DFT results

Within optB88-vdW, TiCrO4 [Cmmm] is found to have a net magnetic moment of 2.00 μB per formula unit. Zr3Ga2 [P4/mbm] was studied in r2SCAN, where its magnetic moment equals 0.00 μB/formula unit. Cs4SrSn3Se9 [R3] was studied in r2SCAN+rVV10, where its magnetic moment per formula unit equals 0.00 μB. Within r2SCAN, KAuO2 [P21/c] is found to have a magnetic moment of 0.00 μB per formula unit.